Calculated properties

r2SCAN predicts that ordered Mg0.5Cd0.5Se (P3m1, no. 156) has a Frohlich mass (hole) of 0.91 m_e and a Frohlich mass (electron) of 0.16 m_e.